Task: estimate the r2SCAN result for In3 La3 Pd2 Zn1 [P-62m, hexagonal].
Answer: plasma frequency 2.67 eV, rms Fermi velocity 3.76 ×10⁵ m/s, resistivity times mean free path 28.6 ×10⁻¹⁶ Ω m², lowest plasma frequency 2.03 eV, highest plasma frequency 3.64 eV and resistivity times mean free path along best axis 17.2 ×10⁻¹⁶ Ω m²